DFT results

With r2SCAN, we obtain for orthorhombic B4 Be2 Ti5 (space group Immm) a cell volume (Z = 2) of 241.6 Å³ and a volume per atom of 10.98 Å³.
With PBE, we obtain for alpha-ZrSi (space group Pnma) a volume of the unit cell of 142.1 Å³, a number of formula units Z of 4 and a volume per atom of 17.76 Å³.
With r2SCAN, we obtain for ScZrN2 (space group R-3m) a unit cell volume (hexagonal axes, Z = 3) of 140.5 Å³ and a volume per atom of 11.71 Å³.
With MACE-MPA-0 (machine-learned potential), we obtain for triclinic Ga1 O1 P1 S3 (space group P1) a cell volume V (Z = 1) of 131.7 Å³.
Calculations on In2PAs (space group P3m1) with LDA yield a conventional cell volume of 103.3 Å³ and a number of formula units Z of 1.
Calculations on BaPbHf2O6 (space group P4/mmm) with r2SCAN yield a unit cell volume of 142.0 Å³ and a number of atoms in the cell of 10.
Calculations on orthorhombic Sb2 Ti8 V1 (space group Immm) with r2SCAN yield a cell volume V of 386.5 Å³ and a number of atoms in the cell of 22.
With LDA, we obtain for rhombohedral Co4 Mn3 (space group R-3m) a cell volume V (hexagonal axes, Z = 3) of 205.1 Å³.
Calculations on triclinic C32 F21 K7 Si3 (space group P1) with r2SCAN+rVV10 yield a cell volume of 833.5 Å³ and a number of atoms in the cell of 63.
With HSE06, we obtain for WB4 (space group P63/mmc) a volume of the conventional unit cell of 81.80 Å³, a number of atoms in the cell of 10 and a volume per atom of 8.180 Å³.
Calculations on CuAu-ordered GaAlAs<sub>2</sub> (space group P-4m2) with PBE yield a cell volume V of 95.36 Å³, a number of formula units Z of 1 and a volume per atom of 23.84 Å³.
With r2SCAN+U, we obtain for monoclinic Al1 Fe1 Li2 O4 (space group P2/m) a unit-cell volume (8 atoms) of 68.72 Å³.
With r2SCAN+rVV10, we obtain for tetragonal B2 N1 P1 (space group P-4m2) a cell volume V (4 atoms) of 34.72 Å³ and a volume per atom of 8.679 Å³.
Calculations on hexagonal Ba1 Ga6 Y2 (space group P6/mmm) with r2SCAN yield a unit cell volume of 209.7 Å³ and a number of formula units Z of 1.
Calculations on tetragonal Ge1 O2 Zn1 (space group P4/nmm) with MACE-MPA-0 (machine-learned potential) yield a unit cell volume (Z = 2) of 118.7 Å³.
With r2SCAN+D3(BJ), we obtain for tetragonal F1 H1 Na2 (space group P4/mmm) a volume of the conventional unit cell of 50.16 Å³ and a number of atoms in the cell of 4.